Simulation summary

We ran r²SCAN+D3(BJ) on C12H12S4 [No. 14] (external pressure of 4 GPa) and found that its lowest optical phonon at the zone centre (negative if imaginary) is 32.94 cm⁻¹.
We ran r²SCAN+D3(BJ) on Hf2Sn2Te5S3 [P1] and found that its mean distance from Te to its 3 nearest neighbours is 2.972 Å.
When BiMg2MnO6 (bismuth magnesium manganese oxide) [No. 146] is calculated with HSE06, the electronic permittivity is 6.72, the refractive index is 2.59, the birefringence is 0.065, the reflectance below the gap is 0.196 and the electronic polarisability is 17.3 Å³ per formula unit.
When intermetallic BaCuBi [No. 187] is calculated with LDA, the density of states within about 0.2 eV of the Fermi level is 0.297 states/eV per atom and the mean Fermi velocity is 2.206 10⁵ m/s.
When AgGaGeSe4 [No. 82] is calculated with vdW-DF-C09, the volume is 25.0 Å³/atom.
We ran r²SCAN+rVV10 on TlAt5 [Cm] and found that its electrons per atom (filled shells, Tl 6s) is 2.0, its band centre from the valence band top (filled shells, Tl 6s) is -4.58 eV, its electrons per atom (filled shells, Tl 6p) is 1.1, its band centre from the valence band top (filled shells, Tl 6p) is -3.73 eV, its electrons per atom (filled shells, At 6p) is 5.0 and its band centre from the valence band top (filled shells, At 6p) is -1.85 eV.
When C13H13N3O2 [No. 4] is calculated with r²SCAN+rVV10, the elastic constant (C46) is -1.0 GPa.
When glassy Al0.79Si0.16Ti0.05O1.605 is calculated with r²SCAN+rVV10 (remark: a learned potential made the glass), the density is 3.089 g/cm³, the Young's modulus is 136.675 GPa, the mean coordination of the cations is 4.539, the mean bond length is 1.790 Å and the formation energy is -3.171 eV/atom.